Computed values

| crystal | space group | functional | result |
|---|---|---|---|
| Ba3Ge3Zn | C2/m | r2SCAN | nearest neighbours (Zn–Ge) 2.64 Å; nearest neighbours (Ge–Ge) 2.65 Å; nearest neighbours (Ba–Ge) 3.31 Å |
| Ru5Ti6W | Immm | r2SCAN | nearest neighbours (Ti–Ru) 2.65 Å; nearest neighbours (Ti–W) 2.67 Å |
| Ag2BaCs2I6 | C2/m | r²SCAN+rVV10 | nearest neighbours (Ag–I) 2.72 Å; nearest neighbours (Ba–I) 3.38 Å; nearest neighbours (Cs–I) 3.82 Å |
| Ag3Sr2Zn2 | C2/m | r2SCAN | nearest neighbours (Ag–Zn) 2.69 Å; nearest neighbours (Sr–Zn) 3.20 Å |